When IrPtGe2Si2 (R-3m) is calculated with MACE-MPA-0 (machine-learned potential) (remark: without LO-TO splitting), the highest Γ-point phonon frequency is 286 cm⁻¹.